DFT results

compound & space group & method & remark & result \\
\hline
Ca3C16Cl2 & R-3m & r2SCAN+rVV10 & - & mass per unit volume 2.39 g/cm³; energy relative to the most stable decomposition products 54 meV/atom; E_coh 6.75 eV per atom; D(EF) 0.16 per eV per atom \\
Sc7Ni2Ga & P4_2/nmc & DFT (r2SCAN) & - & mass per unit volume 4.17 g/cm³; energy relative to the most stable decomposition products -3 meV/atom; E_coh 4.42 eV per atom; D(EF) 0.74 per eV per atom \\
Ti3C2O2 & R-3m & r2SCAN+rVV10 & - & mass per unit volume 4.41 g/cm³; energy relative to the most stable decomposition products 148 meV/atom; E_coh 7.03 eV per atom; D(EF) 0.11 per eV per atom \\
Zn4TeS3 & Pmn2_1 & r2SCAN+rVV10 & - & mass per unit volume 4.73 g/cm³; energy relative to the most stable decomposition products 35 meV/atom; E_coh 3.14 eV per atom \\
melt-quenched amorphous Hf0.64Ti0.21Al0.15O1.925 & - & r2SCAN+rVV10 & a learned potential made the glass & mass density ρm 7.560 g/cm³; elastic modulus 146.888 GPa; mean coordination of the cations 5.913; average bond distance 2.035 Å; formation energy E_f -3.567 eV per atom \\
AgMnP2Se6 & C2 & r2SCAN+rVV10 & - & mass per unit volume 4.93 g/cm³ \\
Ag3NiNbO5 & P-1 & r2SCAN+U & - & mass per unit volume 6.81 g/cm³; energy relative to the most stable decomposition products 43 meV/atom \\
Sr4P2HBr & R-3m & DFT (r2SCAN) & - & mass per unit volume 3.506 g/cm³; ⟨dNN⟩ 3.039 Å; a 4.435 Å; lattice parameter c 41.15 Å; average P-site bond length (6 nearest neighbors) 2.991 Å \\